According to vdW-DF-cx, CrRuO3 [R3c] (remark: not the ground state) has a unit cell volume (hexagonal axes, 30 atoms) of 294.1 Å³.

At the GGA-PBE level, K2(NH3)H2 [P3m1, trigonal] shows a unit cell volume (8 atoms) of 127.6 Å³.

According to PW91, Ga2AlN3 [P3m1, trigonal] has a unit cell volume (6 atoms) of 68.88 Å³.

According to r2SCAN meta-GGA, Mn2FePt5 [P4/mmm, tetragonal] has a unit cell volume (8 atoms) of 117.2 Å³.

According to r2SCAN meta-GGA, Mo3WO6 [R3, rhombohedral] has a cell volume (hexagonal axes) of 314.5 Å³, a number of formula units Z of 3 and a volume per atom of 10.48 Å³.

According to r²SCAN+rVV10, Cs2ScTe3 [Cmcm, orthorhombic] has a volume of the unit cell (Z = 4) of 1028 Å³.

According to r2SCAN meta-GGA, Li2HfBr2I4 [C2/m, monoclinic] has a unit cell volume of 673.6 Å³ and a number of formula units Z of 2.

According to r2SCAN meta-GGA, Ba2Bi2O5 [P4/mmm, tetragonal] has a cell volume V (9 atoms) of 162.5 Å³.